First-principles data

compound, space group, system, method, result
Al2Nb3C, P4132, absolute temperature 600 K, r²SCAN, size of cubic forces relative to harmonic forces in per cent for classical thermal motion 16; percentage of the inverse lifetime of heat-carrying phonons due to four-phonon collisions 5; Wigner coherence term as a percentage of total κL 3
titanium monosulfide, P-6m2, absolute temperature 300 K, r²SCAN, size of cubic forces relative to harmonic forces in per cent for classical thermal motion 14; percentage of the inverse lifetime of heat-carrying phonons due to four-phonon collisions 7; Wigner coherence term as a percentage of total κL 0.00
WAlO4, C2/m, absolute temperature 600 K, r2SCAN+U, size of cubic forces relative to harmonic forces in per cent for classical thermal motion 17; percentage of the inverse lifetime of heat-carrying phonons due to four-phonon collisions 5; Wigner coherence term as a percentage of total κL 6
Ge2TeSe, R3m, absolute temperature 600 K, r2SCAN+rVV10, size of cubic forces relative to harmonic forces in per cent for classical thermal motion 27; percentage of the inverse lifetime of heat-carrying phonons due to four-phonon collisions 18; Wigner coherence term as a percentage of total κL 7
Al4GeO8, C2/m, at 300 K, r²SCAN, size of cubic forces relative to harmonic forces in per cent for classical thermal motion 12; percentage of the inverse lifetime of heat-carrying phonons due to four-phonon collisions 3; Wigner coherence term as a percentage of total κL 2
β-lead dioxide, -, absolute temperature 300 K, r²SCAN, size of cubic forces relative to harmonic forces in per cent for classical thermal motion 17; percentage of the inverse lifetime of heat-carrying phonons due to four-phonon collisions 12; Wigner coherence term as a percentage of total κL 2
rhombohedral ferric sulfate, -, absolute temperature 300 K, r2SCAN+U, size of cubic forces relative to harmonic forces in per cent for classical thermal motion 14
gadolinium aluminum borate, R32, absolute temperature 300 K, r²SCAN, size of cubic forces relative to harmonic forces in per cent for classical thermal motion 12; percentage of the inverse lifetime of heat-carrying phonons due to four-phonon collisions 6; Wigner coherence term as a percentage of total κL 6
Ni3MgF8, R-3m, absolute temperature 600 K, r2SCAN+U+rVV10, size of cubic forces relative to harmonic forces in per cent for classical thermal motion 29; percentage of the inverse lifetime of heat-carrying phonons due to four-phonon collisions 15; Wigner coherence term as a percentage of total κL 11
Pt3PdAg2S8, P2/m, absolute temperature 300 K, r²SCAN, size of cubic forces relative to harmonic forces in per cent for classical thermal motion 15; percentage of the inverse lifetime of heat-carrying phonons due to four-phonon collisions 12; Wigner coherence term as a percentage of total κL 3
sulvanite-type copper tantalum selenide, -, absolute temperature 300 K, r²SCAN, size of cubic forces relative to harmonic forces in per cent for classical thermal motion 19; percentage of the inverse lifetime of heat-carrying phonons due to four-phonon collisions 10; Wigner coherence term as a percentage of total κL 2
epsilon-FeO(OH), Pmn21, at 300 K, r2SCAN+U, size of cubic forces relative to harmonic forces in per cent for classical thermal motion 18; percentage of the inverse lifetime of heat-carrying phonons due to four-phonon collisions 4; Wigner coherence term as a percentage of total κL 2
YGd7O12, I212121, absolute temperature 300 K, r²SCAN, size of cubic forces relative to harmonic forces in per cent for classical thermal motion 15; percentage of the inverse lifetime of heat-carrying phonons due to four-phonon collisions 2; Wigner coherence term as a percentage of total κL 6
Li4Ba3As4, Immm, at 300 K, r²SCAN, size of cubic forces relative to harmonic forces in per cent for classical thermal motion 21; percentage of the inverse lifetime of heat-carrying phonons due to four-phonon collisions 11; Wigner coherence term as a percentage of total κL 7
HoTlSe2, R-3m, absolute temperature 300 K, r2SCAN+rVV10, size of cubic forces relative to harmonic forces in per cent for classical thermal motion 21; percentage of the inverse lifetime of heat-carrying phonons due to four-phonon collisions 21; Wigner coherence term as a percentage of total κL 4
calcium acid pyrophosphate, C2/c, absolute temperature 600 K, r²SCAN, size of cubic forces relative to harmonic forces in per cent for classical thermal motion 19
Al2TeS2, I41md, absolute temperature 300 K, r2SCAN+rVV10, size of cubic forces relative to harmonic forces in per cent for classical thermal motion 17; percentage of the inverse lifetime of heat-carrying phonons due to four-phonon collisions 7; Wigner coherence term as a percentage of total κL 2
TaSbO5, C2/c, absolute temperature 300 K, r²SCAN, size of cubic forces relative to harmonic forces in per cent for classical thermal motion 12; percentage of the inverse lifetime of heat-carrying phonons due to four-phonon collisions 19; Wigner coherence term as a percentage of total κL 16
NbSr3NaO6, R-3c, absolute temperature 600 K, r²SCAN, size of cubic forces relative to harmonic forces in per cent for classical thermal motion 23; percentage of the inverse lifetime of heat-carrying phonons due to four-phonon collisions 12; Wigner coherence term as a percentage of total κL 28
Cu3(CO3)2(OH)2, P21/c, at 300 K, r²SCAN, size of cubic forces relative to harmonic forces in per cent for classical thermal motion 14
AlInMnS4, I-4, absolute temperature 600 K, r²SCAN, size of cubic forces relative to harmonic forces in per cent for classical thermal motion 26; percentage of the inverse lifetime of heat-carrying phonons due to four-phonon collisions 15; Wigner coherence term as a percentage of total κL 3
ruthenium, -, absolute temperature 300 K, r²SCAN, size of cubic forces relative to harmonic forces in per cent for classical thermal motion 12; percentage of the inverse lifetime of heat-carrying phonons due to four-phonon collisions 12; Wigner coherence term as a percentage of total κL 0.00
CoBiSbO6, P42nm, absolute temperature 300 K, r2SCAN+U, size of cubic forces relative to harmonic forces in per cent for classical thermal motion 14; percentage of the inverse lifetime of heat-carrying phonons due to four-phonon collisions 4; Wigner coherence term as a percentage of total κL 2
BiLi6KO6, R-3m, absolute temperature 300 K, r²SCAN, size of cubic forces relative to harmonic forces in per cent for classical thermal motion 20; percentage of the inverse lifetime of heat-carrying phonons due to four-phonon collisions 13; Wigner coherence term as a percentage of total κL 7
La2FeSbO7, Imma, at 300 K, r2SCAN+U, size of cubic forces relative to harmonic forces in per cent for classical thermal motion 14; percentage of the inverse lifetime of heat-carrying phonons due to four-phonon collisions 16; Wigner coherence term as a percentage of total κL 19
antiperovskite Li3OBr, Pm-3m, at 300 K, r²SCAN, size of cubic forces relative to harmonic forces in per cent for classical thermal motion 17; percentage of the inverse lifetime of heat-carrying phonons due to four-phonon collisions 15; Wigner coherence term as a percentage of total κL 8
NaTmGeO4, Pnma, at 600 K, r²SCAN, size of cubic forces relative to harmonic forces in per cent for classical thermal motion 22; percentage of the inverse lifetime of heat-carrying phonons due to four-phonon collisions 9; Wigner coherence term as a percentage of total κL 16
sodium aluminum hexahydride, P21/c, absolute temperature 300 K, r²SCAN, size of cubic forces relative to harmonic forces in per cent for classical thermal motion 22; percentage of the inverse lifetime of heat-carrying phonons due to four-phonon collisions 18; Wigner coherence term as a percentage of total κL 18
Sr6TeSe3S2, C2/m, absolute temperature 300 K, r2SCAN+rVV10, size of cubic forces relative to harmonic forces in per cent for classical thermal motion 18; percentage of the inverse lifetime of heat-carrying phonons due to four-phonon collisions 8; Wigner coherence term as a percentage of total κL 4
HfMnO4, P2/c, absolute temperature 600 K, r2SCAN+U, size of cubic forces relative to harmonic forces in per cent for classical thermal motion 17; percentage of the inverse lifetime of heat-carrying phonons due to four-phonon collisions 24; Wigner coherence term as a percentage of total κL 25
La15GdO24, C2, at 600 K, r²SCAN, size of cubic forces relative to harmonic forces in per cent for classical thermal motion 21; percentage of the inverse lifetime of heat-carrying phonons due to four-phonon collisions 5; Wigner coherence term as a percentage of total κL 22
AlGaBaS4, P4/nbm, absolute temperature 600 K, r2SCAN+rVV10, size of cubic forces relative to harmonic forces in per cent for classical thermal motion 24; percentage of the inverse lifetime of heat-carrying phonons due to four-phonon collisions 12; Wigner coherence term as a percentage of total κL 7